DFT results

Calculations on BaCrF6 in R-3m with r²SCAN+rVV10 yield a cell volume (hexagonal axes, Z = 3) of 326.0 Å³. Calculations on Ir₄Co in R3̄m, no. 166 with r2SCAN yield a cell volume (hexagonal axes, 15 atoms) of 204.9 Å³ and a volume per atom of 13.66 Å³. With LDA, we obtain for MgAu₂SnS₄ in P4̄2m, no. 111 a cell volume (Z = 1) of 182.2 Å³. Calculations on K₃AuGe₄ in Pmmn, no. 59 with r2SCAN yield a cell volume (16 atoms) of 486.6 Å³. With PBEsol, we obtain for BaSr₃Ca₄Sn₄ in Pm, no. 6 a cell volume of 414.2 Å³ and a number of atoms in the cell of 12. With PBEsol, we obtain for Mg2Cd3SeS4 in Cm a cell volume of 489.6 Å³, a number of formula units Z of 2 and a volume per atom of 24.48 Å³. With OFR2, we obtain for L1₁-ordered PtCu a cell volume (hexagonal axes, Z = 3) of 80.74 Å³. Calculations on Rb2MnCl4 in I4/mmm with r²SCAN+U+rVV10 yield a cell volume (Z = 2) of 403.1 Å³ and a volume per atom of 28.79 Å³.